crystal	space group	theory	result
ScZr2Ag6	R-3m, No. 166	r²SCAN	Vzz at the Sc nucleus 1.00 ×10²¹ V/m²; Sc-site field-gradient asymmetry parameter 0.00; absolute value of eQV_zz/h at the scandium nucleus 5.31 MHz; highest nuclear quadrupole resonance frequency of scandium 1.14 MHz; Vzz at the Zr nucleus 5.27 ×10²¹ V/m²; Zr-site field-gradient asymmetry parameter 0.00
LuCuOS	P4/nmm	r²SCAN	Vzz at the S nucleus -0.066 ×10²¹ V/m²; S-site field-gradient asymmetry parameter 0.00; absolute value of eQV_zz/h at the sulfur nucleus 0.111 MHz; highest nuclear quadrupole resonance frequency of sulfur 0.055 MHz